SnGe (Imm2) / r2SCAN / volume of the conventional unit cell 344.8 Å³ / number of atoms in the cell 12